Computed values

Crystal & Space group & Case & Method & Surface ionisation energy [eV] \\
\hline
monoclinic Mg4MnO5 & C2/m, No. 12 & (3 1 -2) surface, top layer Mg4MnO5, then Mg4MnO5, from the bulk band edges & r²SCAN+U & 3.73 \\
Y3InS6 & Cmc21 & (110) surface & r²SCAN+rVV10 & 6.02 \\